Calculated properties

Cu2SiSe3 (Cc) by PBEsol → unit cell volume 488.1 Å³, number of atoms in the cell 24, volume per atom 20.34 Å³
GeSiCSn (R3m) by SevenNet-l3i5 (machine-learned potential) → unit cell volume (hexagonal axes) 221.4 Å³, number of formula units Z 3
Al4PSb3 (Pmm2) by PET-OMat-S (machine-learned potential) → unit cell volume 220.4 Å³, number of formula units Z 1, volume per atom 27.55 Å³
InGa5Al2P8 (R3m) by PET-OMAD-S (machine-learned potential) → unit cell volume (hexagonal axes, 48 atoms) 1000 Å³
SiI2 (P-3m1) by r2SCAN+rVV10 → unit cell volume 102.2 Å³, number of formula units Z 1
HfZr2TiSe8 (Pmm2) by MACE-MPA-0 (machine-learned potential) → unit cell volume 272.6 Å³, number of formula units Z 1
K4WO5 (I4) by r2SCAN → unit cell volume 351.0 Å³, number of atoms in the cell 20
Ca2AsH (P4/nmm) by r2SCAN → unit cell volume 159.9 Å³, number of formula units Z 2, volume per atom 19.98 Å³